Simulation summary

WC run on Co₄Ti₃Al (Im3̄m) finished: magnetic moment = 0.3 μB/atom
r²SCAN+rVV10 run on YBi₃Te₆ (R3̄m) finished: magnetic moment = 0.0 μB/atom